According to r2SCAN meta-GGA, the (010) surface of BaZr2O5 [Pnma] has an E_surf of 0.98 J/m2. At the r2SCAN meta-GGA level, the (010) surface of Y2Ni4Ga3 [Cmce] (spin-unpolarized) shows an E_surf of 1.55 J/m2. According to r²SCAN+rVV10, the (111) surface of KTlBr4 [Pnma] has an E_surf of 0.17 J/m2. At the r2SCAN meta-GGA level, the (010) surface of NaGdMnTiO6 [Pc] shows an E_surf of 1.19 J/m2.